Calculated properties

DD-RSH-CAM predicts that interstitial H in Lu6WO12 (R-3) has a (1+/0) charge transition level above the VBM of 4.08 eV, a (1+/0) charge transition level below the CBM of 1.50 eV, a (0/1-) charge transition level above the VBM of 5.07 eV and a (0/1-) charge transition level below the CBM of 0.50 eV.
r2SCAN with HSE06 band edges gives substitutional Mg on the La site in orthorhombic GaLaO3 (Pnma, #62) a (1+/1-) charge transition level above the VBM of 0.86 eV and a (1+/1-) charge transition level below the CBM of 4.56 eV.
r2SCAN+rVV10 with HSE06 band edges predicts that La on K's site in KLaS2 (R-3m) (remark: further charges may be stable) has a (2+/1+) charge transition level above the VBM of 3.07 eV, a (2+/1+) charge transition level below the CBM of 0.42 eV and a (1+/0) charge transition level above the VBM of 3.34 eV.
r2SCAN with HSE06 band edges gives substitutional Sb on the Ge site in α-cristobalite GeO2 a (1+/0) charge transition level above the VBM of 3.59 eV, a (1+/0) charge transition level below the CBM of 1.86 eV, a (0/1-) charge transition level above the VBM of 3.75 eV and a (0/1-) charge transition level below the CBM of 1.70 eV.
HSE06 gives the N self-interstitial in Th3P4-type Hf3N4 a (1+/0) charge transition level above the VBM of 0.56 eV, a (1+/0) charge transition level below the CBM of 1.39 eV, a (0/1-) charge transition level above the VBM of 0.62 eV and a (0/1-) charge transition level below the CBM of 1.33 eV.
r2SCAN with HSE06 band edges predicts that Y vacancy in YAl3N4 (Cm) (remark: further charges may be stable) has a (1+/0) charge transition level above the VBM of 1.34 eV, a (1+/0) charge transition level below the CBM of 2.36 eV, a (0/1-) charge transition level above the VBM of 2.29 eV, a (0/1-) charge transition level below the CBM of 1.42 eV, a (1-/2-) charge transition level above the VBM of 2.99 eV and a (1-/2-) charge transition level below the CBM of 0.72 eV.
r2SCAN+rVV10 with HSE06 band edges gives interstitial Al in h-BN (P63/mmc) (remark: further charges may be stable) a (1-/2-) charge transition level above the VBM of 5.28 eV.
r2SCAN with HSE06 band edges gives the O self-interstitial in α-WLa2O6 (remark: further charges may be stable) a (0/1-) charge transition level above the VBM of 1.74 eV, a (0/1-) charge transition level below the CBM of 2.60 eV, a (1-/2-) charge transition level above the VBM of 1.94 eV and a (1-/2-) charge transition level below the CBM of 2.40 eV.
r2SCAN gives a missing Si atom in β-Si3N4 (remark: v_Si can rearrange into a lower defect) a (0/1-) charge transition level above the VBM of 0.64 eV, a (1-/2-) charge transition level above the VBM of 1.14 eV and a (2-/3-) charge transition level above the VBM of 2.12 eV.
PBE0 predicts that a missing Al atom paired with interstitial H in theta-Al2O3 has a (1+/0) charge transition level above the VBM of 0.70 eV, a (0/1-) charge transition level above the VBM of 1.42 eV and a (1-/2-) charge transition level above the VBM of 2.31 eV.
DD-RSH-CAM predicts that a missing S atom in HfP2S6 (Fdd2, #43) (16b (0.01, 0.22, 0.99)) (remark: From another starting structure this defect rearranged the whole cell, so a lower form exists, its energies are upper limits, and its levels may be wrong) has a (1+/0) charge transition level above the VBM of 0.47 eV and a (1+/0) charge transition level below the CBM of 3.54 eV.
HSE06 gives substitutional Ga on the Ge site in BaGeSiS4 (P21/m, #11) a (1+/1-) charge transition level above the VBM of 1.80 eV and a (1+/1-) charge transition level below the CBM of 1.60 eV.
DD-RSH-CAM gives substitutional S on the O site in monoclinic ZrO2 (Wyckoff position 4e at (0.43, 0.17, 0.66)) (remark: further charges may be stable) a (4+/2+) charge transition level above the VBM of 2.30 eV, a (4+/2+) charge transition level below the CBM of 3.98 eV, a (2+/0) charge transition level above the VBM of 2.86 eV, a (2+/0) charge transition level below the CBM of 3.42 eV, a (0/2-) charge transition level above the VBM of 5.89 eV and a (0/2-) charge transition level below the CBM of 0.38 eV.
HSE06 predicts that substitutional vanadium on the Al site in non-crystalline AlN (mean of the individual site values) (remark: this method failed its lab check in oxides; a learned potential made the glass) has a (2+/1+) charge transition level above the VBM of 0.46 eV, a (2+/1+) charge transition level below the CBM of 3.05 eV, a (1+/0) charge transition level above the VBM of 1.44 eV, a (1+/0) charge transition level below the CBM of 2.08 eV, a (0/1-) charge transition level above the VBM of 3.25 eV and a (0/1-) charge transition level below the CBM of 0.27 eV.
HSE06 gives substitutional vanadium on the Cd site in BeCd4S5 (I-4, #82) a (1+/0) charge transition level above the VBM of 1.68 eV and a (1+/0) charge transition level below the CBM of 0.91 eV.
HSE06 gives a missing C atom in 24R-SiC (site 3a: 0 0 0.24) a (2+/1+) charge transition level above the VBM of 1.49 eV, a (2+/1+) charge transition level below the CBM of 1.12 eV, a (1+/0) charge transition level above the VBM of 1.67 eV and a (1+/0) charge transition level below the CBM of 0.94 eV.
DD-RSH-CAM gives substitutional W on the Tc site in scheelite-type TcKO4 (I41/a, #88) (remark: further charges may be stable) a (1+/0) charge transition level above the VBM of 3.38 eV, a (1+/0) charge transition level below the CBM of 3.73 eV, a (0/1-) charge transition level above the VBM of 3.82 eV and a (0/1-) charge transition level below the CBM of 3.29 eV.
HSE06 predicts that a Ti-on-Mg antisite defect in TiMgCu2S4 (I-42m, #121) (remark: further charges may be stable) has a (2+/1+) charge transition level above the VBM of 0.14 eV, a (2+/1+) charge transition level below the CBM of 1.81 eV, a (1+/0) charge transition level above the VBM of 1.44 eV, a (1+/0) charge transition level below the CBM of 0.50 eV, a (0/1-) charge transition level above the VBM of 1.48 eV and a (0/1-) charge transition level below the CBM of 0.47 eV.
HSE06 predicts that a missing Zn atom in GaZn3AgS5 (P1, #1) (site 1a: 0.01 0.79 0.41) (remark: further charges may be stable) has a (2+/0) charge transition level above the VBM of 0.23 eV, a (2+/0) charge transition level below the CBM of 2.63 eV, a (0/2-) charge transition level above the VBM of 0.93 eV and a (0/2-) charge transition level below the CBM of 1.92 eV.
PBE0 gives substitutional S on the O site paired with substitutional W on the Hf site in monoclinic HfO2 (P21/c, #14) (remark: some electrons of S_O–W_Hf(-3) may be the host's own; a level of S_O–W_Hf may be missing) a (1-/3-) charge transition level above the VBM of 5.77 eV.
r2SCAN with HSE06 band edges predicts that substitutional Zn on the In site in c-In2O3 (Wyckoff 24d, x = 0.28, y = 0, z = 0.25) has a (2+/1+) charge transition level above the VBM of 0.54 eV, a (2+/1+) charge transition level below the CBM of 2.05 eV, a (0/1-) charge transition level above the VBM of 1.27 eV and a (0/1-) charge transition level below the CBM of 1.32 eV.
r2SCAN with HSE06 band edges predicts that substitutional F on the O site in AgSrAsO4 (Cmcm, #63) (site (0, 0.25, 0.56), multiplicity 8, Wyckoff letter f) has a (1+/1-) charge transition level above the VBM of 1.76 eV and a (1+/1-) charge transition level below the CBM of 1.36 eV.
HSE06 gives Nb on Al's site in amorphous MgAl2O4 (mean over sites) (remark: this method failed its lab check; a learned potential made the glass) a (2+/1+) charge transition level above the VBM of 3.06 eV, a (2+/1+) charge transition level below the CBM of 2.12 eV, a (1+/0) charge transition level above the VBM of 3.98 eV, a (1+/0) charge transition level below the CBM of 1.19 eV, a (0/1-) charge transition level above the VBM of 4.75 eV and a (0/1-) charge transition level below the CBM of 0.43 eV.
DD-RSH-CAM predicts that substitutional Se on the As site in Ge2SiAs3 (C2/m, #12) (4i site at (0.34, 0, 0.33)) has a (1+/0) charge transition level above the VBM of 1.07 eV and a (1+/0) charge transition level below the CBM of 0.04 eV.